Computed values

ZrHfMo (P3m1) | PBEsol+DMFT | calculated E_gap: 0.0 eV
omega-phase Nb, +3% strain along the [1-100] axis, no transverse cell relaxation | rMS-RPBEl | calculated E_gap: 0.0 eV [measured: unstrained Nb (Im-3m): band gap = 0 eV (a metal, no gap)]
Cl2F4Na2Tc (C2/m) | HSE | calculated E_gap: 3.3 eV
P4V (C2/c) | HSE | calculated E_gap: 0.0 eV